| compound | space group | method | result |
|---|---|---|---|
| BaSrTiRuO6 | P4mm | MACE-MPA-0 (machine-learned potential) | cell volume (Z = 1) 129.0 Å³ |
| Ra2ThPt2Au4 | P-3m1 | r²SCAN | volume of the unit cell 244.3 Å³; number of atoms in the cell 9 |
| SnPb3Se4 | Pm-3m | PET-OMAD-S (machine-learned potential) | unit-cell volume 223.6 Å³; number of formula units Z 1 |
| rutile iridium(IV) oxide | - | SevenNet-0 (machine-learned potential) | unit cell volume (Z = 2) 65.98 Å³ |
| PtInSi | P4/nmm | SevenNet-l3i5 (machine-learned potential) | conventional cell volume 115.6 Å³; number of formula units Z 2 |
| HfZrVS6 | P312 | rev-vdW-DF2 | volume of the unit cell (9 atoms) 183.6 Å³; volume per atom 20.40 Å³ |
| VSi2C2Sn | P3m1 | rev-vdW-DF2 | volume of the conventional unit cell 166.7 Å³; number of atoms in the cell 12 |
| scandium monosulphide (ScS) | P63/mmc | PET-OMAD-S (machine-learned potential) | volume of the conventional unit cell (Z = 2) 69.47 Å³; volume per atom 17.37 Å³ |
| MoCo2Au2 | P-3m1 | r²SCAN | conventional cell volume 74.72 Å³; number of formula units Z 1 |
| LaNbO4 | I41/a | GGA-PBE | unit-cell volume 346.4 Å³; number of formula units Z 4 |
| CdZr3Se | Cmcm | r²SCAN | unit cell volume 446.5 Å³; number of atoms in the cell 20 |
| Ti4CSb2P | P-3m1 | OFR2 | cell volume V 129.4 Å³; number of atoms in the cell 8; volume per atom 16.18 Å³ |
| ordered Sb2Te2.5Se0.5 | Cm | GGA-PBEsol | unit cell volume (20 atoms) 613.3 Å³ |
| vanadium(IV) sulfide (VS2) | P-3m1 | LDA | unit cell volume 46.32 Å³; number of formula units Z 1 |
| V2SbAsO6 | R3 | r²SCAN | unit cell volume (hexagonal axes) 438.0 Å³; number of atoms in the cell 30; volume per atom 14.60 Å³ |
| wurtzite cadmium monosulfide | P63mc | PET-OMat-S+D3(BJ) (machine-learned potential) | unit cell volume 100.9 Å³; number of atoms in the cell 4 |